Compound, Space group, Method, Remark, Result
cubic Mn8Be6Si6O24SeS, "P23, cubic", optB88-vdW+U, not the ground state, magnetic moment 40.00 μB/formula unit
tetragonal PtPd4MnAs, "P4/mmm, tetragonal", DFT-r2SCAN, -, magnetic moment 4.57 μB per formula unit
tetragonal Pd5CoMg2B2, "P4/mbm, tetragonal", DFT-r2SCAN, -, magnetic moment per formula unit 0.00 μB
TaFe2, Fd-3m, DFT (LDA), -, magnetic moment 1.19 μB/formula unit
tetragonal In3AgAs2Se2, "P-4m2, tetragonal", r²SCAN+rVV10, -, total spin moment 0.00 μB/formula unit
monoclinic Na2BF5, "P2/c, monoclinic", DFT-r2SCAN, -, magnetic moment 0.00 μB per formula unit
tetragonal NbV2ZrN4, "P4/mmm, tetragonal", rVV10+SOC, not the ground state, net magnetic moment 2.53 μB per formula unit
orthorhombic CuMoO4, "Cmmm, orthorhombic", PBEsol+SOC, -, total spin moment 0.33 μB per formula unit
cubic PtYSb, "F-43m, cubic", DFT-r2SCAN, -, net moment per formula unit 0.00 μB
ReBe16Sn7Ge8As32, P-4, DFT-r2SCAN, -, total spin moment 0.00 μB/formula unit
hexagonal Mn3Nb3GeSiB, "P-6, hexagonal", DFT-r2SCAN, -, net magnetic moment 0.00 μB per formula unit
monoclinic Mn2ZnF6, "C2/m, monoclinic", DFT-r2SCAN, -, total magnetic moment per formula unit 5.00 μB